First-principles data

When InAl4GaTe3Se3 [Cm, #8] is calculated with rev-vdW-DF2, the volume of the conventional unit cell (24 atoms) is 700.9 Å³.
When Ta2Se3 [P21/m] is calculated with r2SCAN+rVV10, the volume of the conventional unit cell is 199.3 Å³ and the number of atoms in the cell is 10.